Calculated properties

| crystal | space group | case | theory | result |
|---|---|---|---|---|
| CuBOSe | Cc | at 1.5 GPa | PBEsol | lowest optical phonon at the zone centre (negative if imaginary) 42.35 cm⁻¹; mean electronic relative permittivity 8.668; long-wavelength refractive index (mean over directions) 2.944 |
| hexagonal Cr3N | P6_322, No. 182 | (0001) biaxial strain, ε = -4.5% | HSE12s | lowest optical phonon at the zone centre (negative if imaginary) -70.86 cm⁻¹ |